K3BrCl2 (P-3m1)
functional: DFT-r2SCAN
depth of the self-trapped hole's level: 2.67 eV
hole self-trapping energy: 0.901 eV